With r2SCAN, we obtain for TaPt$_{6}$Zn (space group No. 123) a D(E$_{F}$) of 0.49 per eV per atom.
Calculations on Cr$_{5}$Ga (space group No. 65) with r2SCAN yield a mean atomic volume of 13 A^3/atom.
With PBEsol, we obtain for the double perovskite Ca$_{2}$ScOsO$_{6}$ (010) surface (8.4 Å thick film) (remark: not the ground state) an E$_{vac}$ − E$_{F}$ of 4.5 eV.
With r²SCAN+rVV10, we obtain for Fm-3m Ir2P(111) on Fm-3m CaF2(111) a closest atomic contact across the interface of 2.53 Å and an interfacial dipole of 1.11 eV.
Calculations on 2H-barium nickelate (space group P6$_3$/mmc) (-1% (11$\bar{2}$0) biaxial strain) with HSE06 yield a calculated E$_{g}$ (direct) of 3.239 eV, an E$_{strained}$ − E$_{unstrained}$ of 2.121 meV per atom and a half-trace of the in-plane stress tensor (compression negative) of -2.372 GPa.
With r²SCAN+U, we obtain for MgCoTeO$_{6}$ (space group No. 163) a bulk modulus K of 139 GPa.
Calculations on LaCuS$_{2}$ (space group No. 156) (pressure: 2 GPa) with r2SCAN yield a lowest q = 0 optical phonon frequency ν$_{opt}$ (minus sign if imaginary) of 65.65 1/cm, an average ε$_{∞}$ of 7.725, a static refractive index n(0) averaged over directions of 2.779 and an extraordinary minus ordinary refractive index of -0.004.
Calculations on CsUO$_{2}$(NO$_{3}$)$_{3}$ (space group No. 167) with r2SCAN yield a nitrogen electric field gradient (V$_{zz}$) of 0.70 ×10²¹ V/m², an EFG asymmetry (N) of 0.09, a N NQCC (absolute value) of 0.346 MHz and a highest nuclear quadrupole resonance frequency of nitrogen of 0.268 MHz.
Calculations on RbSm$_{2}$CuS$_{4}$ (space group No. 63) with r2SCAN yield a strongest infrared line wavenumber of 178 1/cm, an I$_{IR}$ of the strongest band of 1025 km/mol, a combined IR intensity of all vibrational modes of 3145 km/mol and a frequency of the highest polar LO mode of 326 1/cm.
With r²SCAN+rVV10, we obtain for C$_{10}$H$_{18}$CaCl$_{2}$N$_{2}$O$_{4}$ (space group No. 14) a calculated band-gap energy of 5.5 eV.
With r²SCAN+rVV10, we obtain for Cs$_{2}$AgCdCl$_{5}$ (space group No. 36) a Cs 5p electron count per atom (filled states) of 6.0, a VBM-referenced center of mass of the occupied Cs 5p partial DOS of -6.93 eV, an Ag 4d electron count per atom (filled states) of 9.9, a VBM-referenced center of mass of the occupied Ag 4d partial DOS of -1.76 eV, a Cd 4d electron count per atom (filled states) of 10 and a VBM-referenced center of mass of the occupied Cd 4d partial DOS of -7.57 eV.
With LDA, we obtain for MgGeF$_{4}$ (space group No. 1) a directionally averaged hole effective mass (harmonic mean) of 3.065 m_0.